La2InN3 [Pnma]
functional: HSE06, on the structure from r2SCAN, of the electrons alone, at long wavelengths
refractive index from the HSE06 hybrid functional: 2.773
Δn (HSE06): 0.077